First-principles data

Q: What does DFT-r2SCAN give for ScTiRh2 [P4/mmm]?
A: The interband ε2 (3 eV) is 17 and the interband ε2 (5 eV) is 10.

Q: What does DFT-r2SCAN give for AgPd6Sn [P4/mmm]?
A: The interband ε2 (3 eV) is 10 and the interband ε2 (5 eV) is 5.9.

Task: estimate the DFT-r2SCAN result for Nb8Ta3 [C2/m].
Answer: interband ε2 (0.5 eV) 39, interband ε2 (0.75 eV) 12, interband ε2 (1 eV) 9.4, interband ε2 (1.25 eV) 11, interband ε2 (1.5 eV) 12 and interband ε2 (2 eV) 14

Q: What does DFT-r2SCAN give for Al2Ni4YZn [R-3m]?
A: The interband ε2 (0.5 eV) is 104, the interband ε2 (0.75 eV) is 58, the interband ε2 (1 eV) is 33, the interband ε2 (1.25 eV) is 27, the interband ε2 (1.5 eV) is 21 and the interband ε2 (2 eV) is 13.

Q: What does DFT-r2SCAN give for Cu3Hf3Ni2 [P-62m]?
A: The interband ε2 (3 eV) is 16 and the interband ε2 (5 eV) is 8.4.

Task: estimate the DFT-r2SCAN result for Al3Zn7 [C2/m].
Answer: interband ε2 (0.5 eV) 96, interband ε2 (0.75 eV) 25, interband ε2 (1 eV) 11, interband ε2 (1.25 eV) 5.9, interband ε2 (1.5 eV) 4.1 and interband ε2 (2 eV) 7.0

Task: estimate the DFT-r2SCAN result for GeP2Sc6Te3 [C2/m].
Answer: interband ε2 (0.5 eV) 4.4, interband ε2 (0.75 eV) 2.7, interband ε2 (1 eV) 4.6, interband ε2 (1.25 eV) 7.1, interband ε2 (1.5 eV) 11 and interband ε2 (2 eV) 12

Task: estimate the DFT-r2SCAN result for CuNiTe4 [C2/m].
Answer: interband ε2 (3 eV) 7.6 and interband ε2 (5 eV) 4.8

Task: estimate the DFT-r2SCAN result for Ni3Rh3V2 [Pmmm].
Answer: interband ε2 (0.5 eV) 60, interband ε2 (0.75 eV) 58, interband ε2 (1 eV) 66, interband ε2 (1.25 eV) 68, interband ε2 (1.5 eV) 69 and interband ε2 (2 eV) 48

Task: estimate the DFT-r2SCAN result for Ca2MgPt2 [C2/c].
Answer: interband ε2 (3 eV) 7.4 and interband ε2 (5 eV) 5.0

Task: estimate the DFT-r2SCAN result for InPd4Pt2 [C2/m].
Answer: interband ε2 (3 eV) 10 and interband ε2 (5 eV) 4.8

Task: estimate the DFT-r2SCAN result for Nb2MnRu [P4/mmm].
Answer: interband ε2 (3 eV) 27 and interband ε2 (5 eV) 20